| Crystal | Space group | Method | Frohlich binding (hole) [meV] | Frohlich binding (electron) [meV] |
|---|---|---|---|---|
| MgB4 (magnesium tetraboride) | No. 62 | DFT (r2SCAN) | 18 | 26 |
| high-temperature clinoenstatite (magnesium metasilicate) | - | DFT (r2SCAN) | 506 | 162 |
| CdIn2Se4 (cadmium indium selenide) | No. 121 | DFT (r2SCAN) | 23 | 11 |
| CaB4O7 (calcium tetraborate) | No. 31 | DFT (r2SCAN) | 568 | 394 |
| MgZn7O8 (magnesium zinc oxide) | No. 8 | DFT (r2SCAN) | 166 | 60 |